Computed values

- Zr2Zn (space group I4/mmm): r2SCAN meta-GGA unit-cell volume 122.5 Å³, number of formula units Z 2
- Fe11Si (space group Cmmm): r2SCAN meta-GGA (remark: doubtful) unit cell volume 277.4 Å³, number of formula units Z 2, volume per atom 11.56 Å³
- Ag2HgGeS2TeSe (space group P1): MACE-MPA-0 (machine-learned potential) volume of the conventional unit cell 215.3 Å³, number of atoms in the cell 8, volume per atom 26.92 Å³
- ZrSbSe (space group Immm): r2SCAN meta-GGA cell volume V 283.1 Å³, number of formula units Z 4, volume per atom 23.59 Å³